Calculated properties

Task: estimate the r²SCAN result for Sc6OsBi2 (10-10) [P-62m].
Answer: work function Φ 3.2 eV